First-principles data

La3ZnGaSe7 (space group No. 173), point defect Vac_Se, 6c (0.09, 0.57, 0.73) / r²SCAN+rVV10 with HSE06 band edges (remark: further charges may be stable) / PL FWHM (300 K, electron capture, initial charge +2) 0.49 eV
Ba4AgAuO6 (space group Cmcm), Ag on Ba's site, site 8e at 0.35 0 0 / r²SCAN with HSE06 band edges / full width at half maximum of the emission band at 300 K for hole capture at charge -3 0.49 eV
ordered MgSn0.5Ge0.5N2 (space group No. 31), point defect Al_Ge / r²SCAN with HSE06 band edges (remark: further charges may be stable) / PL FWHM (300 K, electron capture, initial charge 0) 0.45 eV
Al2CS (space group No. 122), point defect Vac_S / r²SCAN with HSE06 band edges (remark: further charges may be stable) / full width at half maximum of the emission band at 300 K for hole capture at charge +1 0.47 eV
BaHfF6 (space group Cmme), interstitial Hf / r²SCAN with HSE06 band edges (remark: further charges may be stable) / full width at half maximum of the emission band at 300 K for hole capture at charge +3 0.82 eV
hexagonal BaAl2O4 (space group P63), Ti on Al's site, site 6c at 0.15 0.33 0.7 / r²SCAN with HSE06 band edges / full width at half maximum of the emission band at 300 K for hole capture at charge 0 0.85 eV
GaO (gallium monoxide) (space group No. 92), point defect Vac_O / r²SCAN with HSE06 band edges / PL FWHM (300 K, electron capture, initial charge +2) 0.67 eV